DFT results

Crystal & Space group & Functional & Result \\
\hline
alpha-Mn$_{2}$GeO$_{4}$ & - & r2SCAN+U & volume of the unit cell (28 atoms) 342.4 Å³ \\
Ti$_{2}$SnPb$_{3}$O$_{9}$ & Pmm2, No. 25 & r2SCAN meta-GGA & volume of the unit cell (Z = 1) 196.6 Å³; volume per atom 13.11 Å³ \\
Sn$_{2}$Ti & I4/mcm, No. 140 & r2SCAN meta-GGA & volume of the unit cell (Z = 4) 275.2 Å³ \\
Al$_{2}$Na$_{2}$P$_{2}$S & C2/m, No. 12 & r2SCAN meta-GGA & volume of the unit cell (14 atoms) 297.7 Å³ \\
Hg$_{4}$Zn$_{3}$STe$_{6}$ & R3m, No. 160 & Stillinger-Weber (force field) & volume of the unit cell (hexagonal axes, Z = 3) 1251 Å³ \\
PrTa3O9 & P21/m & r2SCAN meta-GGA & volume of the unit cell (26 atoms) 338.0 Å³ \\
GeSiO4 & C2 & GGA-PBE & volume of the unit cell 387.6 Å³; number of atoms in the cell 24 \\
IrFe$_{4}$ & I4/m, No. 87 & r2SCAN meta-GGA & volume of the unit cell (10 atoms) 124.5 Å³ \\
ZnSiPSb & Cc, No. 9 & GGA-PBEsol & volume of the unit cell (Z = 4) 359.1 Å³; volume per atom 22.44 Å³ \\
FeI2 & P-3m1 & GGA-PBE & volume of the unit cell (Z = 1) 106.1 Å³ \\
Cu$_{5}$Pt$_{6}$As & Immm, No. 71 & SevenNet-0 (machine-learned potential) & volume of the unit cell 338.6 Å³; number of formula units Z 2 \\
NbAlO$_{4}$ & Cm, No. 8 & r2SCAN meta-GGA & volume of the unit cell (24 atoms) 288.0 Å³; volume per atom 12.00 Å³ \\
Mo$_{3}$V$_{3}$Si$_{2}$ & R32, No. 155 & GGA-PBEsol & volume of the unit cell (hexagonal axes) 321.7 Å³; number of formula units Z 3 \\
BaSiOTeSe & Pna2$_{1}$, No. 33 & HSE06+D3 & volume of the unit cell (Z = 4) 502.6 Å³; volume per atom 25.13 Å³ \\
Au$_{3}$Yb$_{5}$ & I4/mcm, No. 140 & r2SCAN meta-GGA & volume of the unit cell 828.8 Å³; number of atoms in the cell 32 \\
PtCaP & Pmc2$_{1}$, No. 26 & r2SCAN+rVV10 & volume of the unit cell (12 atoms) 234.1 Å³ \\
AgInSi$_{2}$O$_{6}$ & I-42m, No. 121 & SevenNet-0 (machine-learned potential) & volume of the unit cell (Z = 2) 187.8 Å³ \\
V$_{2}$HfTaN$_{4}$ & Pmm2, No. 25 & r2SCAN meta-GGA & volume of the unit cell 80.16 Å³; number of atoms in the cell 8; volume per atom 10.02 Å³ \\
Nb$_{2}$S$_{5}$ & C2/c, No. 15 & r2SCAN+D3(BJ) & volume of the unit cell (28 atoms) 599.8 Å³ \\
Al$_{2}$AsSb & P3m1, No. 156 & DFT-LDA & volume of the unit cell 101.1 Å³; number of formula units Z 1 \\
CdCaBaO$_{3}$ & Cmcm, No. 63 & SevenNet-l3i5 (machine-learned potential) & volume of the unit cell 452.5 Å³; number of formula units Z 4 \\
NiCN$_{2}$ & R-3m, No. 166 & r2SCAN meta-GGA & volume of the unit cell (hexagonal axes) 117.9 Å³; number of atoms in the cell 12; volume per atom 9.825 Å³ \\
Zn$_{3}$MgO$_{4}$ & Cm, No. 8 & B3LYP & volume of the unit cell 194.9 Å³; number of formula units Z 2 \\
MoSr$_{3}$O$_{6}$ & P2$_{1}$/c, No. 14 & SevenNet-0 (machine-learned potential) & volume of the unit cell 304.5 Å³; number of formula units Z 2; volume per atom 15.22 Å³ \\
Cu$_{2}$GdLiSb$_{2}$ & P3m1, No. 156 & r2SCAN meta-GGA & volume of the unit cell (6 atoms) 120.4 Å³ \\
ZrSO$_{5}$ & Pnma, No. 62 & GGA-PBE & volume of the unit cell 461.9 Å³; number of formula units Z 4 \\
AlSi$_{2}$B$_{4}$O$_{6}$N$_{4}$H & P1, No. 1 & r2SCAN meta-GGA & volume of the unit cell 363.2 Å³; number of atoms in the cell 36 \\
TaZr$_{2}$B$_{6}$ & P6/mmm, No. 191 & r2SCAN meta-GGA & volume of the unit cell 88.65 Å³; number of atoms in the cell 9; volume per atom 9.850 Å³ \\
PdCoTiZr & P4mm, No. 99 & r2SCAN meta-GGA & volume of the unit cell (Z = 1) 63.20 Å³; volume per atom 15.80 Å³ \\
NbTiZrN$_{3}$ & Imm2, No. 44 & MACE-MPA-0 (machine-learned potential) & volume of the unit cell (12 atoms) 131.9 Å³ \\
MoFeBr$_{6}$ & Cc, No. 9 & r2SCAN+rVV10 & volume of the unit cell (32 atoms) 886.1 Å³ \\
TlRb$_{2}$Cs$_{2}$Br$_{5}$ & C2, No. 5 & GGA-PBEsol & volume of the unit cell (Z = 2) 834.4 Å³ \\